Compound	Space group	Method	Remark	Result
TlHgMn2Cl8	P-1	HSE06 hybrid DFT	-	sizes of the largest moments within atomic spheres (Mn) 4.10 μB
MnNiRuAl	F-43m	r2SCAN meta-GGA	-	bulk modulus 192 GPa
Pb2Sn6Se5S3	Cm	GLLB-SC	-	computed band gap 1.03 eV
Na3NiH5	Cmcm	r2SCAN meta-GGA	-	shear modulus 22.7 GPa; Young's modulus 55.5 GPa; Poisson ratio 0.22; density 2.29 g/cm³; hydrostatic bulk modulus 33.0 GPa; universal anisotropy index 0.17
Sc4SiCSb	Cmcm	r2SCAN meta-GGA	-	interband ε2 (3 eV) 13; interband ε2 (5 eV) 8.3
Ta2Ru3Sn2	R3m	r2SCAN + SOC	The undoped crystal's own electrons and holes change the coefficient by 10 μV/K or more up to 10¹⁹ per cm³ at 600 K and up to 10¹⁹ at 900 K, and the second set's often at heavier doping and lower temperature too. Those values hang on the gap, and on giving electrons and holes the same relaxation time. HSE06 gives these bands a gap of 0.84 eV	undoped conductivity over relaxation time (a, 300 K) 0.00027 ×10¹⁸ per Ω m s; undoped conductivity over relaxation time (a, 600 K) 0.078 ×10¹⁸ per Ω m s; undoped conductivity over relaxation time (a, 900 K) 0.67 ×10¹⁸ per Ω m s; undoped conductivity over relaxation time (c, 300 K) 0.00039 ×10¹⁸ per Ω m s; undoped conductivity over relaxation time (c, 600 K) 0.093 ×10¹⁸ per Ω m s; undoped conductivity over relaxation time (c, 900 K) 0.71 ×10¹⁸ per Ω m s
Sr2GaBiP	P21/m	r2SCAN+rVV10	-	interband ε2 (3 eV) 10; interband ε2 (5 eV) 8.2
HfMo2O8	P-31c	derived from the study of a defect (r2SCAN+rVV10, against HSE06's band edges), and from the study of self-trapping (r2SCAN+rVV10, with the carrier's self-interaction removed)	-	cost of replacing a hole by a proton -1.60 eV